DFT results

Calculations on Zr2MoAu in Fm-3m, cubic (with the lattice vectors of Ti2MoAu) with MACE-MPA-0 (machine-learned potential) (remark: without LO-TO splitting) yield a maximum zone-center phonon frequency (no LO-TO splitting) of 251 1/cm.